Computed values

LaNbS<sub>4</sub> in C2/c by HSE -> calculated E<sub>gap</sub> 1.16 eV
Ba<sub>2</sub>Ag<sub>5</sub>LaSe<sub>5</sub>S in Cm by DD-RSH-CAM+SOC -> calculated E<sub>gap</sub> 2.25 eV
MnHf<sub>7</sub>O<sub>16</sub> in P1 by r²SCAN0 -> calculated E<sub>gap</sub> 4.31 eV
TbCuOS in P4/nmm by HSE (remark: 4f levels left out) -> calculated E<sub>gap</sub> 2.73 eV
BaUO<sub>3</sub> (barium uranate(IV)) in Imma by r²SCAN+U -> calculated E<sub>gap</sub> 1.50 eV
Ti10TaNb in C2/m, +2.4% biaxial strain in the (001) plane by HSE12s -> calculated E<sub>gap</sub> 0.00 eV
Zn2As2O7 in C2/c by DD-RSH-CAM+SOC -> calculated E<sub>gap</sub> 6.48 eV
NaBrF<sub>2</sub> in R-3m, at 5 gigapascals by GLLB-SC -> calculated E<sub>gap</sub> 2.89 eV
KRbS in P6<sub>3</sub>/mmc by HSE03 -> calculated E<sub>gap</sub> 2.61 eV
RaAuO<sub>2</sub> in C2/m by HSE -> calculated E<sub>gap</sub> 2.43 eV
Mg2Cd3HgTe6 in P3m1 by HISS+SOC -> calculated E<sub>gap</sub> 1.24 eV
(110) Co<sub>3</sub>Si surface in Cmcm, slab thickness = 14.2 Å by N12 -> calculated E<sub>gap</sub> 0.00 eV [observed: bulk Co3Si (phase not stated): band gap 0 eV (metallic, no gap)]